DFT results

Formula & Symmetry & System & Theory & κ$_{C}$/(κ$_{P}$ + κ$_{C}$) at T = 300 K (phonon BTE, HSE06, mass substitution on one element) [%] & Γ$_{4ph}$/Γ$_{total}$ of heat-carrying modes (300 K, BTE, HSE06, modified mass for one element) [%] & Phonon mean free path at 50% cumulative lattice thermal conductivity at 300 K (BTE, HSE06, one element's mass changed) [nm] & a-axis phonon thermal conductivity κ$_{ph}$ at T = 300 K from HSE06 Boltzmann transport with one element's mass artificially changed [W/(m K)] & HSE06 phonon thermal conductivity in the b direction at 300 K from Boltzmann transport theory with one element's mass artificially altered [W/(m K)] & c-axis lattice thermal conductivity κ$_{l}$ at T = 300 K from Boltzmann transport with the HSE06 hybrid functional and a modified mass for one element [W/(m K)] \\
\hline
Al$_{3}$O$_{3}$(PO$_{4}$) & #160 & temperature: 300, mass of: Al, mass: 138.9 & Boltzmann equation in the hybrid HSE06, with Al's mass set to 138.9 & 2.06 & 9.9 & 60.0 & 12.24 & 12.24 & 11.64 \\
zircon-type ScVO$_{4}$ & #141 & temperature: 300, mass of: Sc, mass: 138.9 & Boltzmann equation in the hybrid HSE06, with Sc's mass set to 138.9 & 19.82 & 15.2 & 2.5 & 2.64 & 2.64 & 2.71 \\
Cu$_{2}$Al$_{2}$SeS$_{3}$ & #5 & temperature: 300, mass of: Al, mass: 115.6 & Boltzmann equation in the hybrid HSE06, with Al's mass set to 115.6 & 1.33 & 14.8 & 258.3 & 9.34 & 7.86 & 8.29 \\
Zn$_{3}$Al$_{2}$SeS$_{5}$ & #146 & temperature: 300, mass of: Se, mass: 200.6 & Boltzmann equation in the hybrid HSE06, with Se's mass set to 200.6 & 1.83 & 8.2 & 252.4 & 7.12 & 7.12 & 6.79 \\